Computed values

Crystal & Symmetry & System & Theory & Remark & Formation energy per atom [eV/atom] & expt. \\
\hline
strontium orthosilicate (Sr$_{2}$SiO$_{4}$) & #139 & - & PBEsol & - & -2.96 & Sr2SiO4 (phase not stated): formation enthalpy = -2304.5 kJ/mol (298 K) \\
Pr$_{2}$RuIrSi$_{2}$ & #115 & - & r2SCAN & - & -0.94 & - \\
TiCrSi4C6 & Pmm2 & - & r2SCAN & - & -0.16 & - \\
ZnGe(NH$_{3}$)$_{2}$S$_{3}$ & #146 & - & HSE06 & - & -0.48 & - \\
defect chalcopyrite mercury gallium selenide & #82 & - & revPBE+D3 & - & -0.47 & - \\
rubidium sesquioxide (Rb$_{4}$(O$_{2}$)$_{3}$) & #43 & - & r2SCAN & - & -1.01 & Rb2O3 (I-43d): formation enthalpy = -527.5 kJ/mol (298 K) \\
LaRhSiN & P4/nmm & - & PBEsol & - & -1.33 & - \\
full-Heusler YPd$_{2}$Bi & - & - & r2SCAN & - & -0.76 & - \\
ordered In$_{0.5}$Ga$_{0.5}$S$_{0.5}$Se$_{0.5}$ & #160 & - & r2SCAN+D3(BJ) & - & -0.70 & - \\
C12H10CoN2O6 & C2/c & - & r2SCAN+rVV10 & - & -0.45 & - \\
Au2InGaO4 & Pmma & - & r2SCAN & - & -1.22 & - \\
Y$_{4}$PdGa & #15 & - & r2SCAN & - & -0.49 & - \\
TiSn$_{3}$S$_{8}$ & #156 & - & r2SCAN+D3(BJ) & - & -0.81 & - \\
Zr3Se & Pnma & - & r2SCAN & - & -0.79 & - \\
Ba$_{3}$Mg$_{2}$Cu$_{2}$Sb$_{4}$ & #164 & - & HSE06 & - & -0.90 & - \\
TaNi$_{5}$ & #65 & - & r2SCAN & - & -0.20 & - \\
PdPtAuZn & P4/mmm & 1 + 1 superlattice & optB86b-vdW & doubtful: it includes the strain energy of another functional's geometry & -0.28 & - \\
AuGaO$_{2}$ & #166 & - & MACE-MPA-0 (machine-learned potential) & - & -1.28 & - \\
Ag2CuGeS4 & Pmn21 & - & r2SCAN & - & -0.28 & - \\
SrGe(PO$_{4}$)$_{2}$ & #15 & - & r2SCAN & - & -2.55 & - \\
La$_{2}$ZnPtO$_{6}$ & #14 & - & r2SCAN+rVV10 & - & -2.52 & - \\
HfSn$_{3}$SSe$_{7}$ & #156 & - & SevenNet-l3i5+D3(BJ) (machine-learned potential) & - & -0.63 & - \\
BaCaPd2Al4 & Amm2 & - & r2SCAN & - & -0.63 & - \\
Y$_{3}$Ge & #62 & - & r2SCAN & - & -0.59 & - \\